Formula; Symmetry; Theory; min. pitch of two adjacent waveguides operating at 1550 nm [nm]
Ga4Se3S; P63mc; MPB, on r2SCAN+rVV10 with the gap of HSE06; 1468